Calculated properties

At the r2SCAN+DMFT at 600 K with a fixed double counting level, Fe2Ir (space group I4/mmm) (double counting: fixed, bands: r2scan, kelvin: 600) shows a share of the density of states projected onto magnetic ions at the poorer gap edge in dynamical mean-field theory (0 if there is no gap or a wide band sets it) of 0.00 % and a mean long-time local moment on iron in dynamical mean-field theory of 2.26 μ_B.
At the PBEsol+DMFT at 600 K level, CaCu6O8 (space group Fm-3m) shows a share of the density of states projected onto magnetic ions at the poorer gap edge in dynamical mean-field theory (0 if there is no gap or a wide band sets it) of 0.00 %.
At the PBEsol+DMFT at 600 K level, LaNb2O7Rb2 (space group Cmcm) shows a share of the density of states projected onto magnetic ions at the poorer gap edge in dynamical mean-field theory (0 if there is no gap or a wide band sets it) of 0.00 %.
At the PBEsol+DMFT at 600 K with a fixed double counting level, CrS2TaTi (space group I4mm) (double counting: fixed, bands: pbesol, kelvin: 600) shows a share of the density of states projected onto magnetic ions at the poorer gap edge in dynamical mean-field theory (0 if there is no gap or a wide band sets it) of 0.00 %.
According to PBEsol+DMFT at 600 K with a fixed double counting, Co5Ni12Y7 (space group P-3m1) (double counting: fixed, bands: pbesol, kelvin: 600) has a share of the density of states projected onto magnetic ions at the poorer gap edge in dynamical mean-field theory (0 if there is no gap or a wide band sets it) of 0.00 %.
According to PBEsol+DMFT at 600 K with a fixed double counting, Heusler alloy GeRu2Ti (double counting: fixed, bands: pbesol, kelvin: 600) has a share of the density of states projected onto magnetic ions at the poorer gap edge in dynamical mean-field theory (0 if there is no gap or a wide band sets it) of 0.00 %.
At the PBEsol+DMFT at 600 K with J = 0.2 eV and a fixed double counting level, InTi2V (space group Fm-3m) (j: 0.2, double counting: fixed, bands: pbesol, kelvin: 600) shows a share of the density of states projected onto magnetic ions at the poorer gap edge in dynamical mean-field theory (0 if there is no gap or a wide band sets it) of 0.00 %.
At the PBEsol+DMFT at 300 K with a fixed double counting level, CLiMn (space group Pbcm) (double counting: fixed, bands: pbesol, kelvin: 300) shows a share of the density of states projected onto magnetic ions at the poorer gap edge in dynamical mean-field theory (0 if there is no gap or a wide band sets it) of 0.00 %.
At the r2SCAN+DMFT at 600 K level, MnMo3N2 (space group Imm2) (double counting: following, bands: r2scan, kelvin: 600) shows a share of the density of states projected onto magnetic ions at the poorer gap edge in dynamical mean-field theory (0 if there is no gap or a wide band sets it) of 0.00 %.
At the PBEsol+DMFT at 600 K level, Ba3O7RuSn (space group I4mm) shows a share of the density of states projected onto magnetic ions at the poorer gap edge in dynamical mean-field theory (0 if there is no gap or a wide band sets it) of 0.00 %.
According to r2SCAN+DMFT at 600 K with a fixed double counting, Fe3InRh4 (space group P4/mmm) has a share of the density of states projected onto magnetic ions at the poorer gap edge in dynamical mean-field theory (0 if there is no gap or a wide band sets it) of 0.00 % and a mean long-time local moment on iron in dynamical mean-field theory of 2.90 μ_B.
At the PBEsol+DMFT at 600 K with a fixed double counting level, LiNNi (space group P-6m2) (double counting: fixed, bands: pbesol, kelvin: 600) shows a share of the density of states projected onto magnetic ions at the poorer gap edge in dynamical mean-field theory (0 if there is no gap or a wide band sets it) of 0.00 %.
According to PBEsol+DMFT at 600 K with a fixed double counting, NiCrTiS4 (space group Imma) has a share of the density of states projected onto magnetic ions at the poorer gap edge in dynamical mean-field theory (0 if there is no gap or a wide band sets it) of 0.00 %.
According to r2SCAN+DMFT at 600 K with a fixed double counting, C8MnTi7 (space group Fm-3m) (double counting: fixed, bands: r2scan, kelvin: 600) has a share of the density of states projected onto magnetic ions at the poorer gap edge in dynamical mean-field theory (0 if there is no gap or a wide band sets it) of 0.00 %.
At the r2SCAN+DMFT at 600 K with U = 2.4 eV, J = 0.93 eV and a fixed double counting level, Y3Ni6Zn5 (space group Immm) (u: 2.4, j: 0.93, double counting: fixed, bands: r2scan, kelvin: 600) shows a share of the density of states projected onto magnetic ions at the poorer gap edge in dynamical mean-field theory (0 if there is no gap or a wide band sets it) of 0.00 %.
At the PBEsol+DMFT at 600 K with a fixed double counting level, BaPd6S6Se2Ti (space group R-3) (double counting: fixed, bands: pbesol, kelvin: 600) shows a share of the density of states projected onto magnetic ions at the poorer gap edge in dynamical mean-field theory (0 if there is no gap or a wide band sets it) of 0.00 %.
At the r2SCAN+DMFT at 600 K with a fixed double counting level, AsFeNi (space group Pm) shows a share of the density of states projected onto magnetic ions at the poorer gap edge in dynamical mean-field theory (0 if there is no gap or a wide band sets it) of 0.00 % and a mean long-time local moment on iron in dynamical mean-field theory of 1.74 μ_B.
According to PBEsol+DMFT at 600 K with a fixed double counting, S3Se5Ta4Ti (space group P63mc) (double counting: fixed, bands: pbesol, kelvin: 600) has a share of the density of states projected onto magnetic ions at the poorer gap edge in dynamical mean-field theory (0 if there is no gap or a wide band sets it) of 0.00 %.
According to PBEsol+DMFT at 600 K with a fixed double counting, TaRh (space group P4/mmm) has a share of the density of states projected onto magnetic ions at the poorer gap edge in dynamical mean-field theory (0 if there is no gap or a wide band sets it) of 0.00 %.
At the r2SCAN+DMFT at 600 K with a fixed double counting level, Co2Rh (space group Fd-3m) shows a share of the density of states projected onto magnetic ions at the poorer gap edge in dynamical mean-field theory (0 if there is no gap or a wide band sets it) of 0.00 %.
According to PBEsol+DMFT at 600 K, Co2GeS4 (space group I-42m) (double counting: following, bands: pbesol, kelvin: 600) has a share of the density of states projected onto magnetic ions at the poorer gap edge in dynamical mean-field theory (0 if there is no gap or a wide band sets it) of 62 %.
According to PBEsol+DMFT at 600 K with J = 0.79 eV and a fixed double counting, LaFe4Al8 (space group P1) (j: 0.79, double counting: fixed, kelvin: 600) has a share of the density of states projected onto magnetic ions at the poorer gap edge in dynamical mean-field theory (0 if there is no gap or a wide band sets it) of 0.00 %.
At the r2SCAN+DMFT at 600 K with a fixed double counting level, Fe2AlB2 (space group Pbam) (double counting: fixed, bands: r2scan, kelvin: 600) shows a share of the density of states projected onto magnetic ions at the poorer gap edge in dynamical mean-field theory (0 if there is no gap or a wide band sets it) of 0.00 %.
According to PBEsol+DMFT at 600 K with a fixed double counting, Hf4N9Na2V3 (space group C2/m) (double counting: fixed, bands: pbesol, kelvin: 600) has a share of the density of states projected onto magnetic ions at the poorer gap edge in dynamical mean-field theory (0 if there is no gap or a wide band sets it) of 0.00 %.
At the PBEsol+DMFT at 600 K with U = 3.8 eV and J = 0.53 eV level, HfN2W (space group Pnma) (u: 3.8, j: 0.53, double counting: following, bands: pbesol, kelvin: 600) shows a share of the density of states projected onto magnetic ions at the poorer gap edge in dynamical mean-field theory (0 if there is no gap or a wide band sets it) of 0.00 %.
According to r2SCAN+DMFT at 600 K with a fixed double counting, Al9CaMn3 (space group C2/m) (double counting: fixed, kelvin: 600) has a share of the density of states projected onto magnetic ions at the poorer gap edge in dynamical mean-field theory (0 if there is no gap or a wide band sets it) of 0.00 %.